Calculated properties

[PET-OMat-S+D3(BJ) (machine-learned potential)] K2PbBr6 (I4/m): cell volume V (18 atoms) = 597.6 Å³, volume per atom = 33.20 Å³
[DFT-PBEsol] orthorhombic intermetallic NiRh2 (Immm, No. 71): cell volume V (Z = 2) = 75.24 Å³, volume per atom = 12.54 Å³
[DFT (r2SCAN)] tetragonal intermetallic LaZrPd6 (P4/mmm, No. 123): cell volume V = 137.9 Å³, number of formula units Z = 1, volume per atom = 17.24 Å³
[rev-vdW-DF2] InGaSSe (Cm): cell volume V = 191.9 Å³, number of atoms in the cell = 8
[DFT (r2SCAN)] monoclinic Zn2Ge2PAs3 (C2, No. 5): cell volume V = 349.3 Å³, number of formula units Z = 2
[r2SCAN+rVV10] orthorhombic SiTe3 (Pna2_1, No. 33): cell volume V (Z = 4) = 548.8 Å³
[SevenNet-0 (machine-learned potential)] cubic PbSnHfTiO6 (F-43m, No. 216): cell volume V (40 atoms) = 532.9 Å³
[MACE-MPA-0 (machine-learned potential)] NbZrMo2Si8 (Amm2) (remark: doubtful: it relaxed to a cell whose proportions differ from the given one's by over 8%): cell volume V (Z = 2) = 358.8 Å³